rock-salt thallium chloride (Fm-3m), biaxial ε_∥ = +2%, (110) plane / GAM (remark: without LO-TO splitting) / highest phonon wavenumber at q = 0 (without LO–TO splitting): 65 cm-1 [experiment: unstrained TlCl (Pm-3m): zone-centre TO phonon = 63 cm⁻¹ (infrared reflectivity oscillator fit)]
hcp manganese, spin-unpolarized / DFT (r2SCAN) / mass density: 8.76 g/cm^3 / crystal binding energy relative to isolated atoms: 2.69 eV atom⁻¹ / density of states at the Fermi level: 1.205 per eV per atom [experiment: Mn (I-43m): density = 7.5 g/cm³, cohesive energy = 2.92 eV per atom (heat of sublimation)]
orthorhombic sodium nitrite (NaNO₂) (Imm2) / DFT (r2SCAN) / largest component of the Pockels tensor: 3.08 pm/V / maximum n³r: 11.5 pm/V / highest n³r normalized by the relative permittivity in the field direction: 2.77 pm/V
trigonal Be₂NaCs₃F₈ (P-3m1) / DFT (r2SCAN) / VB1–VB2 splitting: 0.00 eV